Compound, Symmetry, Method, Conventional cell volume [Å³], Number of atoms in the cell
monoclinic Co₂CuFeS₄, C2, r2SCANh, 590.7, 32